CsCu2S2 (space group I4/mcm)
functional: r²SCAN+rVV10
net magnetic moment: 0.16 μB per formula unit

cubic TbIG (Tb₃Fe₅O₁₂) (space group Ia-3d, No. 230)
functional: optB88-vdW
remark: 4f moments left out
total spin moment: 5.0 μB per formula unit